DFT results

| compound | space group | method | result |
|---|---|---|---|
| tetragonal Cs3CoCl5 | #140 | r2SCAN+U+rVV10 | rms vibrational amplitude of cesium along a single axis at T = 298 K 0.163 angstrom; rms vibrational amplitude of cobalt along a single axis at T = 298 K 0.145 angstrom; rms vibrational amplitude of chlorine along a single axis at T = 298 K 0.177 angstrom |
| cubic Mn3Co20B6 | #225 | r²SCAN | rms vibrational amplitude of manganese along a single axis at T = 298 K 0.075 angstrom; rms vibrational amplitude of cobalt along a single axis at T = 298 K 0.065 angstrom; rms vibrational amplitude of boron along a single axis at T = 298 K 0.076 angstrom |